Simulation summary

Compound; Symmetry; Method; Result
ReRh2; Cmcm; SevenNet-0 (machine-learned potential); "volume of the conventional unit cell 172.9 Å³; number of formula units Z 4"
CuAu-I-type Ga2AsSb; -; PET-MAD-S 1.6 (machine-learned potential); "volume of the conventional unit cell 103.1 Å³; number of formula units Z 1"
tetragonal CaCu2; I4/mmm; DFT (PBEsol); "volume of the conventional unit cell 105.0 Å³; number of atoms in the cell 6; volume per atom 17.50 Å³"
tetragonal AuGaS2; I-42d; DFT-LDA; "volume of the conventional unit cell 328.6 Å³; number of atoms in the cell 16"
tetragonal LaIrPdGa2; P4/nmm; DFT (PBEsol); volume of the conventional unit cell (Z = 2) 188.3 Å³
tetragonal NaAgLi2Se2; P-4m2; PET-OMat-S (machine-learned potential); volume of the conventional unit cell (Z = 1) 129.3 Å³
orthorhombic Cd2ZnO3; Imm2; r2SCAN meta-GGA; "volume of the conventional unit cell 175.4 Å³; number of formula units Z 2"
Mo2Ir3Si4; Imm2; DFT (PBEsol); volume of the conventional unit cell (18 atoms) 287.5 Å³
rhombohedral Lu2Mg2Rh3Te8; R-3m; rev-vdW-DF2; "volume of the conventional unit cell (hexagonal axes) 1158 Å³; number of atoms in the cell 45"
triclinic Rb2Se2O7; P1; r2SCAN meta-GGA; "volume of the conventional unit cell (11 atoms) 208.9 Å³; volume per atom 18.99 Å³"
tetragonal Ta4MnCo; I422; HSE06 hybrid DFT; "volume of the conventional unit cell 186.5 Å³; number of atoms in the cell 12"
orthorhombic KSr3H3I4; Pmm2; r2SCAN+rVV10; volume of the conventional unit cell (11 atoms) 316.5 Å³